First-principles data

Compound	Space group	Case	Functional	Result
Mo$_{2}$PrTlO$_{8}$	P4/nnc	(112) facet, top layer O, then O and O	r2SCAN	outer atoms move out from slab middle (O) -0.44 Å
InMgYTe$_{3}$	Cmcm	(011) facet, top layer Mg, then Te	r2SCAN+rVV10	outer atoms move out from slab middle (Mg) -0.10 Å
TaZrC$_{2}$	R$\bar{3}$m	(10$\bar{1}$4) facet, top layer TaZrC2, then TaZrC2	r2SCAN	outer atoms move out from slab middle (C) 0.01 Å; outer atoms move out from slab middle (Ta) -0.17 Å; outer atoms move out from slab middle (Zr) -0.05 Å
Be$_{2}$MgN$_{2}$	P$\bar{3}$m1	(10$\bar{1}$2) facet, top layer half a plane of Mg, then Be	r2SCAN	outer atoms move out from slab middle (Mg) -0.06 Å
NbCeO$_{4}$	C2/c	(110) facet, top layer CeO, then O	r2SCAN+U	outer atoms move out from slab middle (O) 0.17 Å; outer atoms move out from slab middle (Ce) -0.28 Å
Bi2Ti4O11	C2/m	(110) surface, ending in Bi over O	r2SCAN	outer atoms move out from slab middle (Bi) -0.30 Å
Bi2Cu3O8	P21/c	(100) surface, ending in O over O and Bi	r2SCAN	outer atoms move out from slab middle (O) -0.07 Å
TbNi2B2C	I4/mmm	(101) surface, ending in half a plane of Tb over Ni	r2SCAN	outer atoms move out from slab middle (Tb) -0.21 Å
RhPd$_{2}$Te$_{4}$	C2/m	(100) facet, top layer Pd, then Te	r2SCAN	outer atoms move out from slab middle (Pd) -2.41 Å
Sn$_{3}$LaS$_{6}$	P2$_{1}$/m	(100) facet, top layer Sn, then S	r2SCAN+rVV10	outer atoms move out from slab middle (Sn) -0.24 Å
InSbSe$_{3}$	Pnma	(103) facet, top layer Se, then Sb, Se, 2 Se, Se, InSe and Sb	r2SCAN+rVV10	outer atoms move out from slab middle (Se) 0.39 Å
ordered Mg$_{0.5}$Zn$_{0.5}$S	P$\bar{4}$m2	(112) facet, top layer MgZnS$_{2}$, then MgZnS$_{2}$	r2SCAN	outer atoms move out from slab middle (S) 0.10 Å; outer atoms move out from slab middle (Zn) -0.45 Å; outer atoms move out from slab middle (Mg) -0.33 Å
CaAg2F6	P-1	(1-10) surface, ending in F over F, F and CaAg2	r2SCAN+rVV10	outer atoms move out from slab middle (F) -0.08 Å
Al$_{13}$Mn$_{2}$	P$\bar{1}$	(010) facet, top layer Al, then MnAl$_{2}$	r2SCAN	outer atoms move out from slab middle (Al) -0.39 Å
C15 CaPd2	Fd-3m	(110) surface, ending in half a plane of Pd over CaPd	r2SCAN	outer atoms move out from slab middle (Pd) -0.17 Å
Mg3Ag4	I4/mmm	(110) surface, ending in Mg3Ag4 over Mg3Ag4	r2SCAN	outer atoms move out from slab middle (Ag) -0.09 Å; outer atoms move out from slab middle (Mg) 0.06 Å
KN$_{3}$H$_{8}$	C222$_{1}$	(010) facet, top layer 2 H, then 2 N	r2SCAN+rVV10	outer atoms move out from slab middle (H) 0.01 Å
TmNi₄Cd(110)	F4̄3m	a half-occupied layer of Ni termination above TmNi₂Cd	r2SCAN	outer atoms move out from slab middle (Ni) -0.26 Å
Mn$_{2}$Ti Laves phase	-	(10$\bar{1}$1) facet, top layer half a plane of Mn, then TiMn	r2SCAN	outer atoms move out from slab middle (Mn) 0.11 Å
L1₁-ordered CuPt	-	(01$\bar{1}$2) facet, top layer CuPt, then CuPt	r2SCAN	outer atoms move out from slab middle (Cu) -0.03 Å; outer atoms move out from slab middle (Pt) -0.02 Å
Bi$_{2}$PrLi$_{3}$	P$\bar{3}$m1	(0001) facet, top layer half a plane of Li, then Li and Bi	r2SCAN	outer atoms move out from slab middle (Li) -0.52 Å
InCu$_{2}$Y$_{2}$	P4/mbm	(100) facet, top layer Y, then Cu	r2SCAN	outer atoms move out from slab middle (Y) -0.17 Å
Rh$_{4}$La$_{5}$	Pnma	(010) facet, top layer Rh, then La	r2SCAN	outer atoms move out from slab middle (Rh) -0.50 Å
Sc2V2O7	P-1	(010) surface, ending in O over O, Sc, V, O and O	r2SCAN+U	outer atoms move out from slab middle (O) -0.11 Å